Calculated properties

Sc2MnAuC (P4/mmm) by PBEsol+SOC (remark: not the ground state) => net moment 0.5 μB per atom
triclinic Rb2SbCl3F2 (P-1, #2) by r²SCAN+rVV10 shifted to the HSE06 gap => refractive index at long wavelengths 1.79, electronic permittivity 3.21, refractive index at 589 nm 1.84, birefringence at long wavelengths 0.071, birefringence at 589 nm 0.091, Abbe number 20
AgIrS2 (P-3m1) by DFT-PBEsol (remark: doubtful) => hole mass (harmonic mean over directions) 0.332 m_e
monoclinic Ag3FeBr2F6 (C2, #5) by r²SCAN+U => electrons per atom (filled shells, Ag 4d) 9.6, band centre from the Fermi level (filled shells, Ag 4d) -2.49 eV, electrons per atom (filled shells, Fe 3d) 5.5, band centre from the Fermi level (filled shells, Fe 3d) -6.16 eV, electrons per atom (filled shells, Br 4p) 5.3, band centre from the Fermi level (filled shells, Br 4p) -2.51 eV
cubic Sc6Al2C (Fm-3m, #225) by DFT-r2SCAN => net moment 0.0 μB per atom
monoclinic BaSb2 (P2_1/m, #11) by r²SCAN+rVV10 => energy of formation -0.9 eV per atom
orthorhombic LaAgZn2Al (Imm2, #44) by DFT-r2SCAN => reflectance (450 nm) 51 %, reflectance (550 nm) 57 %, reflectance (633 nm) 58 %, reflectance (650 nm) 59 %
tetragonal HgZnS2 (I-42d, #122) by DFT-r2SCAN (remark: signs depend on the cell's orientation) => piezoelectric strain coefficient (d14) 11.7 pC/N, piezoelectric strain coefficient (d36) 13.2 pC/N
SnSb2F8 (C2/m) by r²SCAN+rVV10 => electrons per atom (filled shells, Sn 5s) 1.9, band centre from the valence band top (filled shells, Sn 5s) -3.14 eV, electrons per atom (filled shells, Sn 5p) 0.6, band centre from the valence band top (filled shells, Sn 5p) -4.41 eV, electrons per atom (filled shells, Sb 5s) 1.7, band centre from the valence band top (filled shells, Sb 5s) -5.37 eV
orthorhombic BaNi2Ge (Pmmn, #59) by DFT-r2SCAN => plasma energy (a) 4.1 eV, plasma energy (b) 4.3 eV, plasma energy (c) 1.3 eV
orthorhombic BaRhZn2 (Cmcm, #63) by DFT-r2SCAN => width of hyperbolic range 0.00 eV, mean interband ε2 from 800 to 2500 nm 24
Ca2RhPtZn (Imm2), (011) surface, ending in half a plane of Zn over Pt by DFT-r2SCAN => work function 3.5 eV
trigonal InCrVF6 (P312, #149) by r²SCAN+U => net moment 0.7 μB per atom
hexagonal Ni3InSn2 (P6/mmm, #191) by r²SCAN, harmonic => lowest optical phonon at Γ (negative if imaginary) by r2SCAN 86 cm⁻¹, highest phonon at Γ without the LO shift by r2SCAN 249 cm⁻¹, lowest phonon among the waves that double the cell (negative if imaginary) by r2SCAN 57 cm⁻¹, most imaginary phonon (negative, or 0 if there is none) by r2SCAN 0 cm⁻¹, top of the phonon spectrum by r2SCAN 274 cm⁻¹, mean phonon frequency by r2SCAN 154 cm⁻¹
C15H24Cl2FeN24O8 (R3) by r²SCAN+rVV10 => electron mass (in the ab plane) 11 m_e, electron mass (along c) 9.2 m_e
ReNiSn (F-43m), on the lattice of MnNiSn by PET-OMat-S (machine-learned potential) => bulk modulus 157 GPa